Computed values

Pt4Cu3Sn [R-3m] / a learned potential, quasi-harmonic to first order, at constant pressure, without any electrons' part, on a structure that the potential relaxed and DFT didn't / Cp at 300 K (MLIP) 196.8 J/(mol K)
V3Cr2B6 [Cmmm] / a learned potential, quasi-harmonic to first order, at constant pressure, without any electrons' part, on a structure that the potential relaxed and DFT didn't / Cp at 300 K (MLIP) 179 J/(mol K)
BeAl2SiN4 [Pc] / a learned potential, quasi-harmonic to first order, at constant pressure, on a structure that the potential relaxed and DFT didn't / Cp at 300 K (MLIP) 111.2 J/(mol K)
CaAl4As4 [P-3m1] / a learned potential, quasi-harmonic to first order, at constant pressure, without any electrons' part, on a structure that the potential relaxed and DFT didn't / Cp at 300 K (MLIP) 202.5 J/(mol K)
TiNi8Ga3 [P2/m] / a learned potential, quasi-harmonic to first order, at constant pressure, without any electrons' part, on a structure that the potential relaxed and DFT didn't / Cp at 300 K (MLIP) 283 J/(mol K)
ScTi4S8 [R-3m] / a learned potential, quasi-harmonic to first order, at constant pressure, without any electrons' part, on a structure that the potential relaxed and DFT didn't / Cp at 300 K (MLIP) 291 J/(mol K)
YHfZr2N4 [R3m] / a learned potential, quasi-harmonic to first order, at constant pressure, without any electrons' part, on a structure that the potential relaxed and DFT didn't / Cp at 300 K (MLIP) 159.2 J/(mol K)
Gd3Co8 [Im-3m] / a learned potential, quasi-harmonic to first order, at constant pressure, without any electrons' part, on a structure that the potential relaxed and DFT didn't / Cp at 300 K (MLIP) 265 J/(mol K)